Calculated properties

With PBE, we obtain for O8 Si3 Ti1 (C2) a conventional cell volume (24 atoms) of 398.2 Å³.
Calculations on Ga1 Ni3 (I4/mmm) with HSE06 yield a conventional cell volume of 88.86 Å³ and a number of atoms in the cell of 8.